Calculated properties

## Ge(SeO3)2 (P21/c), interstitial H
r²SCAN with HSE06 band edges results
number of unpaired electrons (q = +1): 0.00
number of unpaired electrons (q = 0): 1
number of unpaired electrons (q = -1): 0.00